Computed values

| compound | space group | functional | 450 nm reflectance [%] | 550 nm reflectance [%] | 633 nm reflectance [%] | 650 nm reflectance [%] |
|---|---|---|---|---|---|---|
| Au4ZnAl2 | Pbam | r2SCAN | 66 | 62 | 62 | 63 |
| BaAgCd2 | Cmcm | r2SCAN | 59 | 55 | 57 | 57 |
| Cu5P | Cmmm | r2SCAN | 49 | 49 | 59 | 61 |
| ordered Ta2Ge0.5Si0.5C | P-6m2 | r2SCAN | 47 | 58 | 55 | 55 |